Calculated properties

When NiMgRb2F6 (space group P4/mmm) is calculated with r2SCAN+U, the volume is 13.5 Å³/atom.